Computed values

According to r²SCAN+rVV10, Ra₃PI₂ (C2/m) has a number of 3p electrons per phosphorus atom in filled states of 4.9, an occupied P 3p band center relative to the Fermi level of -2.32 eV, a number of 5p electrons per iodine atom in filled states of 5.7 and an occupied I 5p band center relative to the Fermi level of -5.54 eV.
At the r²SCAN+U level, MnZr₂TaO₈ (C2/m) shows a number of 2p electrons per oxygen atom in filled states of 4.9 and a mean energy of the filled oxygen 2p states measured from the valence band edge of -2.90 eV.
According to r²SCAN+rVV10, C₇H₄ONBr (P2₁) has a number of 2p electrons per carbon atom in filled states of 2.7, a mean energy of the filled carbon 2p states measured from the valence band edge of -5.17 eV, a number of 1s electrons per hydrogen atom in filled states of 0.7, a mean energy of the filled hydrogen 1s states measured from the valence band edge of -6.45 eV, a number of 2p electrons per oxygen atom in filled states of 3.9 and a mean energy of the filled oxygen 2p states measured from the valence band edge of -5.75 eV.
According to r²SCAN+U, Co2FeSnO6 (R3) has a number of 5p electrons per tin atom in filled states of 0.9, a mean energy of the filled tin 5p states measured from the valence band edge of -4.75 eV, a number of 2p electrons per oxygen atom in filled states of 5.1 and a mean energy of the filled oxygen 2p states measured from the valence band edge of -3.34 eV.
At the r²SCAN+U level, Ba(VO)₂(PO₄)₂ (P2₁/c) shows a number of 2p electrons per oxygen atom in filled states of 5.0 and a mean energy of the filled oxygen 2p states measured from the valence band edge of -4.03 eV.
According to r²SCAN+rVV10, CmPSe₄ (P-1) has a Cm 6d orbital occupancy per atom of 1.8, a Cm 5f orbital occupancy per atom of 7.1, a centroid of the occupied Cm 5f PDOS (VBM set to zero) of -2.83 eV, a number of 3p electrons per phosphorus atom in filled states of 2.9, a number of 4p electrons per selenium atom in filled states of 4.4 and a mean energy of the filled selenium 4p states measured from the valence band edge of -2.22 eV.
At the r2SCAN meta-GGA level, CuZrSnS₄ (Imma) shows a number of 3d electrons per copper atom in filled states of 9.7, an occupied Cu 3d band center relative to the Fermi level of -2.18 eV, a number of 4d electrons per zirconium atom in filled states of 2.6, a number of 5s electrons per tin atom in filled states of 1.5, an occupied Sn 5s band center relative to the Fermi level of -6.89 eV and a number of 5p electrons per tin atom in filled states of 1.8.
According to r2SCAN meta-GGA, ZnCrO4 (C2/m) has a number of 3d electrons per zinc atom in filled states of 9.9, a mean energy of the filled zinc 3d states measured from the valence band edge of -4.25 eV, a number of 3d electrons per chromium atom in filled states of 3.9, a mean energy of the filled chromium 3d states measured from the valence band edge of -3.85 eV, a number of 2p electrons per oxygen atom in filled states of 4.8 and a mean energy of the filled oxygen 2p states measured from the valence band edge of -2.55 eV.
According to r²SCAN+rVV10, anti-Ruddlesden-Popper Sr₄P₂O (I4/mmm) has a number of 3p electrons per phosphorus atom in filled states of 4.9, a mean energy of the filled phosphorus 3p states measured from the valence band edge of -0.94 eV, a number of 2p electrons per oxygen atom in filled states of 5.4 and a mean energy of the filled oxygen 2p states measured from the valence band edge of -3.08 eV.
At the r2SCAN meta-GGA level, ZrAgB (P-3m1) shows a number of 4d electrons per zirconium atom in filled states of 3.0, an occupied Zr 4d band center relative to the Fermi level of -2.53 eV, a number of 4d electrons per silver atom in filled states of 9.8, an occupied Ag 4d band center relative to the Fermi level of -4.88 eV, a number of 2p electrons per boron atom in filled states of 2.5 and an occupied B 2p band center relative to the Fermi level of -4.66 eV.
At the r2SCAN meta-GGA level, K₃PdHS₂O₆Cl₂ (Cmc2₁) shows a number of 3p electrons per potassium atom in filled states of 6.0, a mean energy of the filled potassium 3p states measured from the valence band edge of -11.76 eV, a number of 4d electrons per palladium atom in filled states of 9.0, a mean energy of the filled palladium 4d states measured from the valence band edge of -1.77 eV, a number of 1s electrons per hydrogen atom in filled states of 0.4 and a mean energy of the filled hydrogen 1s states measured from the valence band edge of -9.00 eV.
According to r2SCAN meta-GGA, PtRh5Te8 (F-43m) has a number of 5d electrons per platinum atom in filled states of 9.1, an occupied Pt 5d band center relative to the Fermi level of -3.15 eV, a number of 4d electrons per rhodium atom in filled states of 8.4, an occupied Rh 4d band center relative to the Fermi level of -2.58 eV, a number of 5s electrons per tellurium atom in filled states of 1.8 and an occupied Te 5s band center relative to the Fermi level of -11.83 eV.
At the r2SCAN meta-GGA level, Mg₂Ni₂Ge (Immm) shows a number of 3d electrons per nickel atom in filled states of 9.0, an occupied Ni 3d band center relative to the Fermi level of -1.94 eV, a number of 4s electrons per germanium atom in filled states of 1.6, an occupied Ge 4s band center relative to the Fermi level of -9.29 eV, a number of 4p electrons per germanium atom in filled states of 3.6 and an occupied Ge 4p band center relative to the Fermi level of -3.94 eV.
At the r²SCAN+rVV10 level, TlHI2 (P21/c) shows a number of 6s electrons per thallium atom in filled states of 2.0, a mean energy of the filled thallium 6s states measured from the valence band edge of -3.99 eV, a number of 6p electrons per thallium atom in filled states of 0.9, a number of 1s electrons per hydrogen atom in filled states of 0.7, a mean energy of the filled hydrogen 1s states measured from the valence band edge of -5.00 eV and a number of 5p electrons per iodine atom in filled states of 5.2.
At the r2SCAN meta-GGA level, TiPd₆Sb (P4/mmm) shows a number of 3d electrons per titanium atom in filled states of 2.6, an occupied Ti 3d band center relative to the Fermi level of -2.77 eV, a number of 4d electrons per palladium atom in filled states of 9.3, an occupied Pd 4d band center relative to the Fermi level of -3.29 eV, a number of 5s electrons per antimony atom in filled states of 1.6 and an occupied Sb 5s band center relative to the Fermi level of -10.18 eV.
At the r2SCAN meta-GGA level, Hf₆FeGa₂ (P-62m) shows a number of 5d electrons per hafnium atom in filled states of 3.0, an occupied Hf 5d band center relative to the Fermi level of -1.67 eV, a number of 3d electrons per iron atom in filled states of 6.9, an occupied Fe 3d band center relative to the Fermi level of -2.00 eV, a number of 4s electrons per gallium atom in filled states of 1.1 and an occupied Ga 4s band center relative to the Fermi level of -6.54 eV.
According to r²SCAN+rVV10, La₂MgNiBi (P4/mmm) has a number of 5d electrons per lanthanum atom in filled states of 2.4, an occupied La 5d band center relative to the Fermi level of -2.21 eV, a number of 4f electrons per lanthanum atom in filled states of 0.2, an occupied La 4f band center relative to the Fermi level of -1.60 eV, a number of 3d electrons per nickel atom in filled states of 8.8 and an occupied Ni 3d band center relative to the Fermi level of -2.71 eV.
According to r²SCAN+rVV10, CaLa₃As₄ (Pm-3m) has a number of 5d electrons per lanthanum atom in filled states of 2.0, a number of 4f electrons per lanthanum atom in filled states of 0.2, an occupied La 4f band center relative to the Fermi level of -0.74 eV, a number of 4s electrons per arsenic atom in filled states of 1.6, an occupied As 4s band center relative to the Fermi level of -9.14 eV and a number of 4p electrons per arsenic atom in filled states of 4.0.
At the r²SCAN+rVV10 level, C₂₂H₄₀N₁₀O₈ (P-1) shows a number of 2p electrons per nitrogen atom in filled states of 4.0 and a mean energy of the filled nitrogen 2p states measured from the valence band edge of -4.96 eV.
At the r2SCAN meta-GGA level, HfNiZn (P-62m) shows a number of 5d electrons per hafnium atom in filled states of 3.4, an occupied Hf 5d band center relative to the Fermi level of -2.44 eV, a number of 3d electrons per nickel atom in filled states of 8.9, an occupied Ni 3d band center relative to the Fermi level of -2.26 eV, a number of 3d electrons per zinc atom in filled states of 9.9 and an occupied Zn 3d band center relative to the Fermi level of -7.29 eV.
According to r²SCAN+U, NaLi₃NiTeO₆ (C2) has a number of 2p electrons per oxygen atom in filled states of 5.2 and a mean energy of the filled oxygen 2p states measured from the valence band edge of -2.55 eV.
At the r²SCAN+rVV10 level, C13H9Cu2IN4 (P21/m) shows a number of 1s electrons per hydrogen atom in filled states of 0.6, a mean energy of the filled hydrogen 1s states measured from the valence band edge of -7.04 eV, a number of 5p electrons per iodine atom in filled states of 5.6 and a mean energy of the filled iodine 5p states measured from the valence band edge of -1.95 eV.
According to r²SCAN+rVV10, SrB2Se4 (R-3) has a number of 2p electrons per boron atom in filled states of 2.3, a number of 4p electrons per selenium atom in filled states of 4.5 and a mean energy of the filled selenium 4p states measured from the valence band edge of -2.14 eV.
At the r2SCAN meta-GGA level, Y₂Cu₅Zn₅ (Pmmm) shows a number of 4d electrons per yttrium atom in filled states of 2.6, an occupied Y 4d band center relative to the Fermi level of -2.30 eV, a number of 3d electrons per copper atom in filled states of 9.8, an occupied Cu 3d band center relative to the Fermi level of -3.15 eV, a number of 3d electrons per zinc atom in filled states of 10 and an occupied Zn 3d band center relative to the Fermi level of -7.59 eV.